DFT results

Mn₃Rh₁₃ (#38) was studied in r2SCAN meta-GGA, where its electronic density of states at the Fermi level N(EF) equals 1.19 per eV per atom.